Compound & Symmetry & Functional & Second-order elastic constant C46 [GPa] \\
\hline
C6H4CsNO3 & P21/c & r2SCAN+rVV10 & 0.5 \\